[HSE] ZnTiWO₆ in P3: unit-cell volume (Z = 1) = 99.45 Å³
[GGA-PBEsol] zirconium(IV) silicate in P3̄m1: unit-cell volume = 270.9 Å³, number of formula units Z = 2, volume per atom = 22.57 Å³
[r²SCAN] walstromite (BaCa₂Si₃O₉): unit-cell volume = 398.7 Å³, number of formula units Z = 2, volume per atom = 13.29 Å³
[BEEF-vdW] CsGeSb in P3m1: unit-cell volume (3 atoms) = 115.4 Å³